Calculated properties

[r²SCAN, harmonic, at constant volume] BeGe₂₀Si₁₀N₄₀ (Pm, No. 6): harmonic heat capacity C_V at 298 K (r2SCAN) = 1086 J/(mol K)
[DFT (r2SCAN)] BaFe₂Al₃ (Cmcm, No. 63): energy above the convex hull = 71 meV/atom, cohesive energy = 3.88 eV/atom, DOS at the Fermi level = 0.57 per eV per atom, band value of the electronic specific heat coefficient = 7.98 mJ/(mol K²), ρ = 4.68 g cm⁻³
[DFT (r2SCAN)] NbNiIr (P63/mmc): energy above the convex hull = 39 meV/atom, cohesive energy = 6.52 eV/atom, DOS at the Fermi level = 0.21 per eV per atom, band value of the electronic specific heat coefficient = 1.50 mJ/(mol K²), ρ = 13.59 g cm⁻³, formation energy E_f calculated with spin–orbit coupling (SOC) = -0.449 eV/atom
[r²SCAN+rVV10] mercury peroxide (HgO2) (C2/m, No. 12): C_v(50 K) = 22.8 J/(mol K), C_v(100 K) = 38.1 J/(mol K), C_v(200 K) = 52.5 J/(mol K), C_v(298 K) = 60.6 J/(mol K), C_v(600 K) = 69.9 J/(mol K), C_v(1000 K) = 72.9 J/(mol K)
[DFT (r2SCAN)] Zr₄Al₃ (P6/mmm, No. 191): C_v(50 K) = 30.8 J/(mol K), C_v(100 K) = 93.8 J/(mol K), C_v(200 K) = 144.9 J/(mol K), C_v(298 K) = 160.3 J/(mol K), C_v(600 K) = 170.8 J/(mol K), C_v(1000 K) = 172.9 J/(mol K)
[DFT-PBEsol] ordered Sc₀.₅In₀.₅N (P2/m, No. 10): lowest zone-center optical phonon frequency (negative if imaginary) = 109.7 cm-1, average high-frequency dielectric constant = 9.407, coefficient of linear expansion at 300 K averaged over the three principal axes = 9.461 ppm/°C, heat-capacity-weighted average of the mode Grüneisen parameters at 300 K = 1.965, molar heat capacity at constant pressure and 300 K = 41.12 J/(mol K), entropy S at T = 298.15 K = 41.24 J/(mol K)
[PET-OMAD-S (machine-learned potential)] half-Heusler ScPtSb (F-43m): coefficient of linear expansion at 300 K averaged over the three principal axes = 8.532 ppm/°C, heat-capacity-weighted average of the mode Grüneisen parameters at 300 K = 1.539, molar heat capacity at constant pressure and 300 K = 71.79 J/(mol K), entropy S at T = 298.15 K = 105.45 J/(mol K)
[DFT (r2SCAN)] CaAu₂GaAl (P4/nmm, No. 129): energy above the convex hull = 14 meV/atom, cohesive energy = 3.72 eV/atom, DOS at the Fermi level = 0.38 per eV per atom, band value of the electronic specific heat coefficient = 4.45 mJ/(mol K²), ρ = 8.72 g cm⁻³, formation energy E_f calculated with spin–orbit coupling (SOC) = -0.668 eV/atom
[DFT (r2SCAN)] La₂In₃Ge₂ (C2/m, No. 12): energy above the convex hull = 20 meV/atom, cohesive energy = 3.91 eV/atom, DOS at the Fermi level = 0.37 per eV per atom, band value of the electronic specific heat coefficient = 6.16 mJ/(mol K²), ρ = 7.10 g cm⁻³
[DFT (r2SCAN)] NiIr₂Zn₃ (Cmmm, No. 65): energy above the convex hull = 26 meV/atom, cohesive energy = 4.11 eV/atom, DOS at the Fermi level = 0.40 per eV per atom, band value of the electronic specific heat coefficient = 5.58 mJ/(mol K²), ρ = 13.64 g cm⁻³, formation energy E_f calculated with spin–orbit coupling (SOC) = -0.210 eV/atom
[DFT (r2SCAN)] Ti₂NbC (R3̄m, No. 166): energy above the convex hull = 99 meV/atom, cohesive energy = 6.32 eV/atom, DOS at the Fermi level = 1.02 per eV per atom, band value of the electronic specific heat coefficient = 9.60 mJ/(mol K²), ρ = 5.79 g cm⁻³
[PBEsol+DMFT] (100) MnCo surface (Pmma, No. 51), 9.7 Å slab: Sommerfeld parameter γ = 14.010 mJ/(mol K²)